| compound | space group | system | theory | remark | result |
|---|---|---|---|---|---|
| ordered Hf$_{0.5}$Zr$_{0.5}$O$_{2}$ | Pc | $\mathrm{Y_{Hf}}$ defect, an ordered alloy | HSE06 hybrid DFT | the host may rearrange around Y_Hf(+1) | transition level above valence band (+1/0) 0.47 eV; transition level below conduction band (+1/0) 5.11 eV |
| Ce3EuErN5 | P-1 | - | r2SCAN meta-GGA | - | density 8.47 g/cm³; energy above competing phases 14 meV/atom; states at Fermi level 0.81 per eV per atom |
| LiMgZnCoMn$_{2}$O$_{8}$ | P4$_{3}$ | - | r2SCAN+U | the magnetic order is undecided | largest atomic moment 2.59 μB; magnetisation 0.51 T; lead of parallel spins over the best other order 0.0 meV per magnetic atom |
| Y$_{3}$PtAu$_{2}$In$_{3}$ | P$\bar{6}$2m | - | r2SCAN meta-GGA | - | electrons per atom (filled shells, Y 4d) 2.1; band centre from the Fermi level (filled shells, Y 4d) -2.43 eV; electrons per atom (filled shells, Pt 5d) 9.0; band centre from the Fermi level (filled shells, Pt 5d) -3.47 eV; electrons per atom (filled shells, Au 5d) 9.5; band centre from the Fermi level (filled shells, Au 5d) -5.12 eV |
| AlPS2Se2 | C2 | - | DFT-LDA | - | volume 22.7 Å³/atom |
| Al8NP7 | P-4m2 | at 6 GPa | r2SCAN meta-GGA | without LO-TO splitting | top optical phonon 593 cm-1 |
| Zn$_{2}$PN$_{3}$ | Cmc2$_{1}$ | - | r2SCAN meta-GGA | without LO-TO splitting | top optical phonon 991 cm-1 |
| BaTm$_{2}$ZnO$_{5}$ | Pnma | at 300 K | r2SCAN meta-GGA | - | frequency below which heat is carried (50%) 51 cm-1; frequency below which heat is carried (90%) 149 cm-1 |
| BaScAl | I4/mmm | - | DFT (PBEsol) | doubtful: the average over energy may be far from the value at the Fermi level itself, and can even change the other way | density of states within about 0.2 eV of the Fermi level 0.770 states/eV per atom |
| Cr$_{3}$P | Pm$\bar{3}$n | - | r2SCAN meta-GGA | - | mean Bader basin volume (Cr) 9.6 Å³; mean Bader basin volume (P) 14.6 Å³ |
| Ca$_{7}$Ge$_{9}$O$_{24}$ | P1 | - | G0W0 with spin-orbit coupling | - | calculated band gap 3.56 eV |
| AgCrZrS4 | Imma | - | r2SCAN meta-GGA | - | shear modulus 26.4 GPa; Young's modulus 71.2 GPa; Poisson ratio 0.35; density 4.37 g/cm³; hydrostatic bulk modulus 78.6 GPa; universal anisotropy index 0.61 |
| CeReB4 | Pbam | - | r2SCAN meta-GGA | - | shear modulus 203 GPa; Young's modulus 475 GPa; Poisson ratio 0.17; density 9.58 g/cm³; hydrostatic bulk modulus 241 GPa; universal anisotropy index 0.04 |
| Ba$_{2}$YHO$_{3}$ | P4/nmm | $\mathrm{Vac_{H}}$ defect, in the growth that favours it most | r2SCAN with HSE06 band edges | - | formation energy with Fermi level at valence band top (charge +1) -3.07 eV; formation energy with Fermi level at valence band top (charge 0) 0.13 eV; formation energy with Fermi level at valence band top (charge -1) 4.11 eV |
| MnB$_{2}$O$_{4}$ | Pbcn | - | r2SCAN+U+rVV10 | - | energy of formation -2.46 eV/atom |
| ordered Rb$_{1.5}$Na$_{0.5}$AgSb | Pm | - | r2SCAN+rVV10 | - | energy above hull 29 meV/atom; cohesive energy 2.37 eV/atom; density 4.46 g/cm³; formation energy with spin-orbit coupling -0.428 eV/atom |
| Ca$_{4}$Pd$_{4}$Ga$_{3}$ | C2/c | - | r2SCAN meta-GGA | - | states at the Fermi level per eV per atom of its element (Ca 3d) 0.32; states at the Fermi level per eV per atom of its element (Pd 4d) 0.17; states at the Fermi level per eV per atom of its element (Ga 4s) 0.047; states at the Fermi level per eV per atom of its element (Ga 4p) 0.77 |
| ordered VIrGe$_{0.5}$Si$_{0.5}$ | Pm | - | r2SCAN shifted to the HSE06 gap | - | refractive index at long wavelengths 4.50; electronic permittivity 20.2; refractive index at 589 nm 7.88; birefringence at long wavelengths 0.005; birefringence at 589 nm 0.112; onset of direct absorption at 1 per μm 1.97 eV |
| Pd$_{3}$Ag$_{4}$ | Immm | - | r2SCAN meta-GGA | - | electrons per atom (filled shells, Pd 4d) 9.5; band centre from the Fermi level (filled shells, Pd 4d) -1.95 eV; electrons per atom (filled shells, Ag 4d) 9.8; band centre from the Fermi level (filled shells, Ag 4d) -4.36 eV |
| Y6AlTe3Se2 | C2/m | - | r2SCAN+rVV10 | - | resistivity times mean free path along worst axis 45.4 ×10⁻¹⁶ Ω m² |
| MoRhCo$_{2}$ | P3m1 | (11$\bar{2}$0) facet, 5.3 Å film | HSE06 hybrid DFT | doubtful: it includes the strain energy of another functional's geometry | surface energy 2.27 J/m2 |
| CrThSe$_{3}$ | Pnma | - | r2SCAN meta-GGA | - | Curie temperature 87 K; mean field temperature 130 K; Curie Weiss temperature 130 K; magnon bandwidth 38 meV; spin wave stiffness 52 meV Å²; exchange stiffness 0.70 pJ/m |
| Heusler DyPd2In | - | - | r2SCAN meta-GGA | - | absorption of a small sphere in water (400 to 700 nm) 33 μm²/μm³; absorption of a small sphere in water (700 to 1350 nm) 3.3 μm²/μm³ |
| cubic ZnS(110)/cubic GaP(110) stack | - | - | r2SCAN+rVV10 | - | work of separation 1.66 J/m²; shortest distance across 2.32 Å; interface dipole -0.06 eV |